formula, symmetry, functional, energy relative to the most stable decomposition products [meV/atom]
Fe6InRh5O18, P3, r²SCAN+U, 26